r2SCAN+rVV10 shifted to the HSE06 gap gives AgIn3Se5 (P1) a n∞ of 2.70, an ε∞ of 7.30, a n(589 nm) of 2.98, a Δn (long-wavelength limit) of 0.041, a birefringence at 589 nm of 0.073 and an energy at which direct absorption first reaches 1 per micrometre of 1.45 eV.
r2SCAN shifted to the HSE06 gap gives Na2SnF6 (sodium tin fluoride) (P4_2/mnm) a n∞ of 1.37, an ε∞ of 1.89, a n(589 nm) of 1.38, a Δn (long-wavelength limit) of 0.014, a birefringence at 589 nm of 0.015 and an Abbe number of 90.
r2SCAN+rVV10 shifted to the HSE06 gap gives FrPb2F5 (francium lead fluoride) (I4/mmm) a n∞ of 1.82, an ε∞ of 3.31, a n(589 nm) of 1.86, a Δn (long-wavelength limit) of 0.050, a birefringence at 589 nm of 0.057 and an Abbe number of 30.
r2SCAN+rVV10 shifted to the HSE06 gap predicts that GdTbAg2Te4 (gadolinium terbium silver telluride) (Cmm2) has a n∞ of 3.08, an ε∞ of 9.47, a n(589 nm) of 3.82, a Δn (long-wavelength limit) of 0.094, a birefringence at 589 nm of 0.098 and an energy at which direct absorption first reaches 1 per micrometre of 1.92 eV.
r2SCAN+rVV10 shifted to the HSE06 gap predicts that Ba2Se3 (barium selenide) (Cmc2_1) has a n∞ of 2.67, an ε∞ of 7.14, a n(589 nm) of 3.52, a Δn (long-wavelength limit) of 1.055, a birefringence at 589 nm of 2.637 and an energy at which direct absorption first reaches 1 per micrometre of 2.21 eV.
r2SCAN+rVV10 shifted to the HSE06 gap gives Li2SrCaBi2 intermetallic (P-3m1) a n∞ of 3.26, an ε∞ of 10.6, a n(589 nm) of 4.23, a Δn (long-wavelength limit) of 0.190, a birefringence at 589 nm of 0.140 and an energy at which direct absorption first reaches 1 per micrometre of 1.27 eV.
r2SCAN+U shifted to the HSE06 gap predicts that FrMnF4·2H2O (C2/c) has a n∞ of 1.49, an ε∞ of 2.23, a n(589 nm) of 1.51, a Δn (long-wavelength limit) of 0.061, a birefringence at 589 nm of 0.065 and an Abbe number of 62.
r2SCAN shifted to the HSE06 gap + SOC gives RaAtF (P4/nmm) a n∞ of 2.03, an ε∞ of 4.14, a n(589 nm) of 2.11, a Δn (long-wavelength limit) of 0.011, a birefringence at 589 nm of 0.014 and an Abbe number of 17.
r2SCAN+rVV10 shifted to the HSE06 gap gives Cs3Pb2I2Cl5 (I4/mmm) a n∞ of 1.93, an ε∞ of 3.74, a n(589 nm) of 2.03, a Δn (long-wavelength limit) of 0.083, a birefringence at 589 nm of 0.099 and an Abbe number of 12.
r2SCAN+rVV10 shifted to the HSE06 gap predicts that C12H11IN2S (Cc) has a n∞ of 1.87, an ε∞ of 3.49, a n(589 nm) of 1.93, a Δn (long-wavelength limit) of 0.413, a birefringence at 589 nm of 0.479 and an Abbe number of 19.
r2SCAN shifted to the HSE06 gap gives Cs2LiNp3O12 (cesium lithium neptunium oxide) (R-3m) a n∞ of 2.09, an ε∞ of 4.36, a n(589 nm) of 2.20, a Δn (long-wavelength limit) of 0.133, a birefringence at 589 nm of 0.229 and an energy at which direct absorption first reaches 1 per micrometre of 3.24 eV.
r2SCAN+U shifted to the HSE06 gap gives AuV2O6 (Ibam) a n∞ of 2.42, an ε∞ of 5.84, a Δn (long-wavelength limit) of 0.372, a birefringence at 589 nm of 1.861, an energy at which direct absorption first reaches 1 per micrometre of 1.72 eV and a theoretical excess of the optical onset over the energy gap of 0.09 eV.
r2SCAN+rVV10 shifted to the HSE06 gap predicts that C16H9MnO6 (P-1) has a n∞ of 1.84, an ε∞ of 3.38, a n(589 nm) of 1.90, a Δn (long-wavelength limit) of 0.189, a birefringence at 589 nm of 0.215 and an Abbe number of 18.
r2SCAN+rVV10 shifted to the HSE06 gap predicts that C7H11N3O2S (P-1) has a n∞ of 1.77, an ε∞ of 3.14, a n(589 nm) of 1.84, a Δn (long-wavelength limit) of 0.359, a birefringence at 589 nm of 0.465 and an Abbe number of 14.
r2SCAN+rVV10 shifted to the HSE06 gap predicts that C8H5ClN2O6 (P-1) has a n∞ of 1.79, an ε∞ of 3.22, a n(589 nm) of 1.85, a Δn (long-wavelength limit) of 0.334, a birefringence at 589 nm of 0.381 and an Abbe number of 19.
r2SCAN+rVV10 shifted to the HSE06 gap gives Sn3(P2O7)2 (P-1) a n∞ of 1.69, an ε∞ of 2.86, a n(589 nm) of 1.72, a Δn (long-wavelength limit) of 0.054, a birefringence at 589 nm of 0.061 and an Abbe number of 38.
r2SCAN shifted to the HSE06 gap gives NH4RbSO4 (Pnma) a n∞ of 1.54, an ε∞ of 2.37, a n(589 nm) of 1.55, a Δn (long-wavelength limit) of 0.016, a birefringence at 589 nm of 0.017 and an Abbe number of 84.
r2SCAN shifted to the HSE06 gap predicts that Ba3CaTa2O9 (P-3m1) has a n∞ of 2.01, an ε∞ of 4.05, a n(589 nm) of 2.05, a Δn (long-wavelength limit) of 0.020, a birefringence at 589 nm of 0.022 and an Abbe number of 36.
r2SCAN shifted to the HSE06 gap predicts that Li2S5O16 (C2/c) has a n∞ of 1.58, an ε∞ of 2.51, a n(589 nm) of 1.60, a Δn (long-wavelength limit) of 0.010, a birefringence at 589 nm of 0.011 and an Abbe number of 70.
r2SCAN+rVV10 shifted to the HSE06 gap gives Ag2Pb3Br8 (C2/m) a n∞ of 2.16, an ε∞ of 4.67, a n(589 nm) of 2.26, a Δn (long-wavelength limit) of 0.072, a birefringence at 589 nm of 0.081 and an Abbe number of 15.
r2SCAN+rVV10 shifted to the HSE06 gap gives KLiPbS2 (potassium lithium lead sulfide) (C2/m) a n∞ of 2.25, an ε∞ of 5.06, a n(589 nm) of 2.41, a Δn (long-wavelength limit) of 0.047, a birefringence at 589 nm of 0.071 and an energy at which direct absorption first reaches 1 per micrometre of 2.67 eV.
r2SCAN shifted to the HSE06 gap gives Ca3IrO6 (calcium iridium oxide) (R-3) a n∞ of 2.21, an ε∞ of 4.87, a n(589 nm) of 2.51, a Δn (long-wavelength limit) of 0.067, a birefringence at 589 nm of 0.155 and an energy at which direct absorption first reaches 1 per micrometre of 2.31 eV.
r2SCAN+rVV10 shifted to the HSE06 gap predicts that RbK3Au2Bi2 intermetallic (Pm) has a n∞ of 2.92, an ε∞ of 8.54, a n(589 nm) of 4.51, a Δn (long-wavelength limit) of 0.773, a birefringence at 589 nm of 2.193 and an energy at which direct absorption first reaches 1 per micrometre of 1.79 eV.
r2SCAN shifted to the HSE06 gap + SOC gives UO2(HSO4)2 (P2_1/c) a n∞ of 1.61, an ε∞ of 2.60, a n(589 nm) of 1.63, a Δn (long-wavelength limit) of 0.057, a birefringence at 589 nm of 0.055 and an Abbe number of 48.
r2SCAN shifted to the HSE06 gap + SOC predicts that Ra2LaPaO6 (radium lanthanum protactinium oxide) (Fm-3m) has a n∞ of 1.96, an ε∞ of 3.85, a n(589 nm) of 2.00, an Abbe number of 40, an energy at which direct absorption first reaches 1 per micrometre of 5.43 eV and a theoretical excess of the optical onset over the energy gap of 0.94 eV.
r2SCAN+rVV10 shifted to the HSE06 gap predicts that Cs2RbScBr6 (Pmmn) has a n∞ of 1.71, an ε∞ of 2.91, a n(589 nm) of 1.74, a Δn (long-wavelength limit) of 0.003, a birefringence at 589 nm of 0.004 and an Abbe number of 28.
r2SCAN+rVV10 shifted to the HSE06 gap predicts that SiAs2 (Pnma) has a n∞ of 3.32, an ε∞ of 11.0, a n(589 nm) of 3.71, a Δn (long-wavelength limit) of 0.235, a birefringence at 589 nm of 0.524 and an energy at which direct absorption first reaches 1 per micrometre of 1.29 eV.
r2SCAN+rVV10 shifted to the HSE06 gap gives RaSn3Br8 (radium tin bromide) (R-3m) a n∞ of 2.17, an ε∞ of 4.70, a n(589 nm) of 2.29, a Δn (long-wavelength limit) of 0.129, a birefringence at 589 nm of 0.141 and an Abbe number of 12.
r2SCAN+rVV10 shifted to the HSE06 gap predicts that Ca4SbNTe (Cmcm) has a n∞ of 2.65, an ε∞ of 7.02, a n(589 nm) of 3.01, a Δn (long-wavelength limit) of 0.063, a birefringence at 589 nm of 0.109 and an energy at which direct absorption first reaches 1 per micrometre of 1.77 eV.
r2SCAN shifted to the HSE06 gap gives Er2(C2O4)(HPO3)2·4H2O (P-1) a n∞ of 1.60, an ε∞ of 2.56, a n(589 nm) of 1.61, a Δn (long-wavelength limit) of 0.104, a birefringence at 589 nm of 0.111 and an Abbe number of 64.
r2SCAN+rVV10 shifted to the HSE06 gap predicts that Cd3MnS4 (cadmium manganese sulfide) (P-43m) has a n∞ of 2.28, an ε∞ of 5.19, a n(589 nm) of 2.43, an energy at which direct absorption first reaches 1 per micrometre of 2.38 eV, a theoretical excess of the optical onset over the energy gap of 0.04 eV and an energy at which direct absorption first reaches 10 per micrometre of 3.83 eV.
r2SCAN+rVV10 shifted to the HSE06 gap gives Na3AsSe4 (I-43m) a n∞ of 2.38, an ε∞ of 5.66, a n(589 nm) of 2.60, an energy at which direct absorption first reaches 1 per micrometre of 2.50 eV, a theoretical excess of the optical onset over the energy gap of 1.06 eV and an energy at which direct absorption first reaches 10 per micrometre of 3.07 eV.